Within DFT-r2SCAN, Al1 Ga1 P2 (Pmc21, orthorhombic) is found to have a cell volume of 163.4 Å³ and a number of atoms in the cell of 8.
Within PBEsol+D3, Al1 Ga1 In2 Se6 (P-6m2, hexagonal) is found to have a cell volume of 244.1 Å³, a number of formula units Z of 1 and a volume per atom of 24.41 Å³.
CsFeF6 (R-3m) was studied in DFT-r2SCAN, where its cell volume (hexagonal axes, Z = 3) equals 413.3 Å³.
TbFe8Al4 (I4/mmm) was studied in DFT-PBE, where its cell volume (Z = 2) equals 356.5 Å³ and its volume per atom equals 13.71 Å³.
Within HISS, Ga1 Ni2 Ti3 (P4/mmm, tetragonal) is found to have a cell volume of 84.31 Å³ and a number of atoms in the cell of 6.
Within TM, Al1 Ga1 In2 P2 Sb2 (Pm, monoclinic) is found to have a cell volume of 213.6 Å³, a number of atoms in the cell of 8 and a volume per atom of 26.70 Å³.
Within HISS, Al1 Cu1 Ir1 Pd1 (F-43m, cubic) is found to have a cell volume of 211.3 Å³, a number of atoms in the cell of 16 and a volume per atom of 13.20 Å³.
Within r²SCAN+rVV10, Br4 Hf2 N2 Pt1 (C2/m, monoclinic) is found to have a cell volume (Z = 2) of 415.4 Å³ and a volume per atom of 23.08 Å³.
Ag1 Ba1 Cu1 Si1 Te4 (P31, trigonal) was studied in DFT-r2SCAN, where its cell volume equals 764.6 Å³ and its number of formula units Z equals 3.
Within DFT-r2SCAN, Ge1 Si3 Ti4 Y4 (I4mm, tetragonal) is found to have a cell volume of 496.6 Å³, a number of formula units Z of 2 and a volume per atom of 20.69 Å³.
CdGaPSe (R3m) was studied in HISS, where its cell volume (hexagonal axes, Z = 3) equals 284.1 Å³.
Ag2 O4 W1 (Fd-3m, cubic) was studied in DFT-PBEsol, where its cell volume (Z = 8) equals 796.3 Å³.
Within r²SCAN+U, Ag3 O12 V4 (P1, triclinic) is found to have a cell volume of 486.8 Å³ and a number of atoms in the cell of 38.
InAl3N2P2 (P3m1) was studied in DFT-PBEsol, where its cell volume equals 128.1 Å³ and its number of formula units Z equals 1.
Within DFT-r2SCAN, Na2Sn(C2O4)2 (C2/c) is found to have a cell volume (Z = 4) of 753.0 Å³.
hexagonal ReB2 (P63/mmc) was studied in vdW-DF3-opt2, where its cell volume equals 54.60 Å³ and its number of formula units Z equals 2.
Al1 Au1 Cu2 Mg4 (C2/m, monoclinic) was studied in DFT-PBEsol, where its cell volume equals 265.3 Å³ and its number of formula units Z equals 2.
Within r²SCAN+D4, B1 Br3 (P63/m, hexagonal) is found to have a cell volume (Z = 2) of 247.8 Å³ and a volume per atom of 30.98 Å³.
bct In was studied in DFT-r2SCAN, where its cell volume (2 atoms) equals 52.69 Å³.
Cd4 S3 Te1 (R-3m, rhombohedral) was studied in DFT-PBEsol, where its cell volume (hexagonal axes) equals 513.3 Å³ and its number of formula units Z equals 3.
NaYCu2O4 (P21/m) was studied in r²SCAN+rVV10, where its cell volume equals 195.0 Å³ and its number of atoms in the cell equals 16.
Cl8 Co2 Cs3 (R-3m, rhombohedral) was studied in r²SCAN+U+rVV10, where its cell volume (hexagonal axes, 39 atoms) equals 1228 Å³.
L12 Pt3Ag (Pm-3m) was studied in OFR2, where its cell volume equals 61.54 Å³, its number of formula units Z equals 1 and its volume per atom equals 15.39 Å³.
Mn1 Nb3 Si2 Sn2 (P-6m2, hexagonal) was studied in DFT-r2SCAN, where its cell volume (Z = 2) equals 295.8 Å³ and its volume per atom equals 18.49 Å³.
Within SevenNet-l3i5 (machine-learned potential), Cs2SiH2F4 (C2/m) is found to have a cell volume of 345.6 Å³, a number of formula units Z of 2 and a volume per atom of 19.20 Å³.
Co2 Lu3 Si3 (Cmcm, orthorhombic) was studied in DFT-r2SCAN, where its cell volume equals 541.8 Å³ and its number of atoms in the cell equals 32.
Ca1 O3 Ti1 (R-3, rhombohedral) was studied in DFT-PBEsol, where its cell volume (hexagonal axes, Z = 6) equals 358.0 Å³.
Within PET-OMat-S (machine-learned potential), Co3PtPdNi (Pmm2) is found to have a cell volume (6 atoms) of 75.34 Å³ and a volume per atom of 12.56 Å³.
Within DFT-r2SCAN, Cu1 Pd1 Zn1 (I4mm, tetragonal) is found to have a cell volume of 79.02 Å³ and a number of atoms in the cell of 6.
Within DFT-r2SCAN, Ag2 Hg1 Si1 Te4 (I-4, tetragonal) is found to have a cell volume (Z = 2) of 505.9 Å³ and a volume per atom of 31.62 Å³.
Within SevenNet-0 (machine-learned potential), Ba3 La1 O4 (C2/m, monoclinic) is found to have a cell volume of 334.8 Å³ and a number of formula units Z of 2.
Within DFT-r2SCAN, C2 V1 Zr1 (P4/mmm, tetragonal) is found to have a cell volume (4 atoms) of 44.39 Å³.